DFT results

Mg2ZnGa2 (space group Amm2) was studied in DFT (r2SCAN), where its electrons per atom (filled shells, Zn 3d) equals 10, its band centre from the Fermi level (filled shells, Zn 3d) equals -7.89 eV, its electrons per atom (filled shells, Ga 4s) equals 1.5, its band centre from the Fermi level (filled shells, Ga 4s) equals -6.30 eV, its electrons per atom (filled shells, Ga 4p) equals 3.0 and its band centre from the Fermi level (filled shells, Ga 4p) equals -3.29 eV.
K3BaPu2O9 (space group Cm, No. 8) was studied in DFT (r2SCAN), where its formation energy equals -2.48 eV per atom.
Within hybrid DFT (HSE06), NbPd2 (space group Immm, No. 71) (under uniaxial strain of +1% in the [100] direction) is found to have a density of states within about 0.2 eV of the Fermi level of 0.476 states/eV per atom, a mean Fermi velocity of 6.665 10⁵ m/s, an energy relative to the unstrained cell of 0.480 meV/atom and a uniaxial stress, positive in tension of 1.253 GPa.
Within r²SCAN shifted to the HSE06 gap, KGd2CuMo4O16 (space group C2/c, No. 15) is found to have a refractive index at long wavelengths of 2.24, an electronic permittivity of 5.04, a refractive index at 589 nm of 2.57, a birefringence at long wavelengths of 0.223, a birefringence at 589 nm of 0.507 and an onset of direct absorption at 1 per μm of 2.15 eV.
Vanadium at the As position (6-fold site) in alpha-arsenic(III) telluride (space group C2/m, No. 12) (1/12 substitution) was studied in SOGGA11, where its net spin moment of the cell equals 2.001 μB and its largest spin moment on one atom equals 1.810 μB.
K2HgCl4·H2O (space group Pbam) was studied in DFT (r2SCAN), where its rms displacement along one axis at 298 K (K) equals 0.169 Å, its rms displacement along one axis at 298 K (Hg) equals 0.189 Å, its rms displacement along one axis at 298 K (O) equals 0.194 Å, its rms displacement along one axis at 298 K (H) equals 0.217 Å and its rms displacement along one axis at 298 K (Cl) equals 0.166 Å.
InBrI2 (space group Cm, No. 8) was studied in PET-OMAD-S+D3(BJ) (machine-learned potential), where its formation energy equals -0.84 eV per atom.
Na2Pb3ThS6 (space group C2/m, No. 12) was studied in r²SCAN+rVV10, where its electron effective mass equals 0.43 electron masses.
Within hybrid DFT (HSE06), Sc on Zr's site next to Ti on Zr's site in monoclinic ZrO2 (space group P21/c) (remark: shallow levels aren't counted) is found to have a lowest stable charge of -2 e.
ordered Al0.5In0.5N (space group Pmn21, No. 31) was studied in DFT (r2SCAN) (remark: without LO-TO splitting), where its highest zone-center phonon equals 741 cm⁻¹.
Within DFT (PBEsol), Cl at the N position in B1 hafnium mononitride (1/27 substitution) (remark: doubtful) is found to have a substitution energy of 5.17 eV.
Mg8RuSn2 (space group Immm, No. 71) was studied in DFT (r2SCAN), where its mean interband ε2 from 800 to 2500 nm equals 26.
Within DFT (r2SCAN), Mg2V2Zr (space group I4/mmm) (remark: not the ground state; doubtful; without LO-TO splitting) is found to have a highest zone-center phonon of 259 cm⁻¹.
Within DFT (r2SCAN), the (10-10) surface plane of MnCo3Al2 (space group P-3m1, No. 164) (MnCo2Al termination above Co2Al2) is found to have a moment within spheres of topmost atoms (Mn) of 3.72 μB and a moment within spheres of topmost atoms (Co) of 1.57 μB.
Mo2O4(PO4) (space group P212121, No. 19) was studied in r²SCAN+U, where its elastic constant (C44) equals 72.9 GPa and its elastic constant (C66) equals 81.0 GPa.
Sc4Ge2O (space group I4/mmm, No. 139) was studied in DFT (r2SCAN), where its log moment slope with log volume equals 0.49 and its hydrostatic bulk modulus equals 102 GPa.
Within hybrid DFT (HSE06), vanadium at the Sc position in scandium orthoniobate (space group Pnc2, No. 30) is found to have a transition level above valence band (+2/+1) of 1.82 eV, a transition level below conduction band (+2/+1) of 3.10 eV, a transition level above valence band (+1/0) of 2.59 eV, a transition level below conduction band (+1/0) of 2.33 eV, a transition level above valence band (0/-1) of 4.32 eV and a transition level below conduction band (0/-1) of 0.60 eV.
A complex of Be at the Al position and B at the Al position in wurtzite aluminium nitride (space group P63mc, No. 186) was studied in PBE0 (remark: the host may rearrange around B_Al–Be_Al(+1)), where its binding energy (positive if they attract) (B_Al(+1) + Be_Al(0) → B_Al–Be_Al(+1)) equals 0.22 eV.
Within DFT (r2SCAN), La4Rh2Au5 (space group P2/m) is found to have a bulk modulus of 66 GPa.
Within DFT (r2SCAN), Y4CS3 (space group Cmmm) is found to have a wavelength (dip in reflectance) of 390 nm and a reflectance (dip in reflectance) of 16 %.
Within PET-MAD-S 1.6 (machine-learned potential), Pb4SnS3Se2 (space group I4/mmm, No. 139) (under uniaxial strain of +1% in the [110] direction) is found to have a volume of 27.7 Å³ per atom.
Within DFT (r2SCAN), MgZnSi2O6 (space group C2/c, No. 15) is found to have a quadrupole coupling size (Zn) of 27.9 MHz, a highest NQR line (Zn) of 8.22 MHz, a field gradient Vzz (Si) of -2.49 ×10²¹ V/m² and a field gradient's asymmetry (Si) of 0.27.
Y3Zr3IrTe2 (space group P-62m, No. 189) was studied in DFT (r2SCAN), where its bulk modulus equals 84 GPa.
Within DFT (r2SCAN), PdPt9In2 (space group P4/mmm, No. 123) is found to have a width of hyperbolic range of 0.00 eV and a mean interband ε2 from 800 to 2500 nm of 60.
Ra2MoF8 (space group C2/m) was studied in r²SCAN+U, where its site moments (Mo) equals 1.08 μB.
Within r²SCAN+rVV10, the (114) surface plane of Ca2BeH2F4 (space group I-42m, No. 121) (remark: perhaps lowered by a distortion) is found to have a surface energy of 0.51 J/m².
Tl2NaLaF6 (space group I4/m, No. 87) was studied in DD-PBE0, where its calculated band gap equals 6.53 eV.
Within DFT (r2SCAN), Zr8CrCo15 (space group R-3m, No. 166) is found to have a largest atomic moment of 2.06 μB, a magnetisation of 0.59 T, a size of the spin polarisation at Fermi level of 14 % and a lead of parallel spins over the best other order of 18 meV per magnetic atom.
Within r²SCAN+rVV10, Hf–Mg–Zr–Si–O–N glass (22.7 at.% Hf, 6.2 at.% Mg, 5.5 at.% Zr, 2.2 at.% Si, 56.5 at.% O and 7 at.% N) (remark: a learned potential made the glass) is found to have a density of 7.65 g/cm³.
Within DFT (r2SCAN), LiNiSb2 (space group P-3m1, No. 164) is found to have a shear modulus of 30 GPa and a Young's modulus of 75 GPa.
Within DFT (LDA), Lu2SiSe (space group P4/mmm, No. 123) is found to have a calculated band gap of 0.00 eV.
The (100) surface plane of V8N (space group P42/mnm, No. 136) (V termination above V and 2 V) was studied in DFT (r2SCAN), where its outer atoms move out from slab middle (V) equals 0.04 Å.